Calculated properties

With r²SCAN+rVV10, we obtain for Cd2MnCl6 (cadmium manganese chloride) (space group No. 162) (remark: another spin order may be lower) a total spin moment of 5.00 μB per formula unit.
With r²SCAN+rVV10, we obtain for B3 BeSe a magnetic moment of 0.00 μB per formula unit.
Calculations on Eu2O2(SO4) (space group No. 15) with optB86b-vdW yield a magnetic moment of 12.00 μB per formula unit.
Calculations on ScMnFe2C (scandium manganese iron carbide) (space group No. 123) with SCAN+rVV10 yield a net moment per formula unit of 4.15 μB.
With LDA (VWN), we obtain for MnPtAgPb (space group F-43m) (remark: another spin order may be lower) a magnetic moment per formula unit of 4.22 μB.
Calculations on Sc3FeO (scandium iron oxide) (space group No. 221) with BEEF-vdW (remark: another spin order may be lower) yield a magnetic moment per formula unit of 0.78 μB.
With r²SCAN+rVV10, we obtain for USb2O6 (space group Cmc21) a net moment per formula unit of 0.00 μB.
With DFT (PBE), we obtain for PbVO2S (space group No. 123) (remark: another spin order may be lower) a net magnetic moment of 1.02 μB/formula unit.
With DFT (r2SCAN), we obtain for Co3BAsO7 (space group No. 8) a magnetic moment of 0.00 μB/formula unit.
With DFT (r2SCAN), we obtain for L12 Pd3Sn a total magnetic moment of 0.00 μB per formula unit.
With DFT (r2SCAN), we obtain for Fe6Ga2Al (space group C2/m) a total magnetic moment of 15.21 μB/formula unit.
Calculations on FeTaTe3 (space group P21/m) with rev-vdW-DF2 (remark: other calculations of this phase find no net moment) yield a total spin moment per formula unit of 1.78 μB.
With DFT (r2SCAN), we obtain for K2AgMnF6 (space group Fm-3m) (remark: another spin order may be lower) a total magnetic moment of 4.0 μB/formula unit.
With DFT (PBE), we obtain for TiInO3 (titanium indium oxide) (space group No. 161) (remark: another spin order may be lower) a magnetic moment per formula unit of 0.69 μB.
With r²SCAN+U, we obtain for GeV2O6 (space group No. 2) a net moment of 2.00 μB per formula unit.
With DFT (r2SCAN), we obtain for GeSi7 (space group I-43m) a total magnetic moment of 0.00 μB per formula unit.
With DFT (r2SCAN), we obtain for La2Pd5Ga3 intermetallic (space group No. 115) a magnetic moment of 0.00 μB/formula unit.
Calculations on LiBiO2 (lithium bismuth oxide) (space group No. 57) with DFT (r2SCAN) yield a net magnetic moment per formula unit of 0.00 μB.
Calculations on SrRu2H6 (strontium ruthenium hydride) (space group No. 62) with hybrid DFT (HSE06) yield a magnetic moment per formula unit of 0.00 μB.
With r²SCAN+U, we obtain for CuMg14FeO16 (copper magnesium iron oxide) (space group No. 123) a magnetic moment of 3.68 μB/formula unit.
Calculations on V3Mo2B12 (vanadium molybdenum boride) (space group No. 191) with DFT (r2SCAN) yield a magnetic moment per formula unit of 0.00 μB.
With MS1, we obtain for Co2FePtNi2 intermetallic (space group No. 99) (remark: another spin order may be lower) a total magnetic moment of 8.17 μB/formula unit.
Calculations on Mo3WO8 (molybdenum tungsten oxide) (space group No. 221) with DFT (LDA) (remark: doubtful: a missing or small moment may come from starting with too little spin, or none; another spin order may be lower) yield a magnetic moment of 5.42 μB per formula unit.
With r²SCAN+rVV10, we obtain for PbO2 (space group Fm-3m) a net moment of 0.00 μB/formula unit.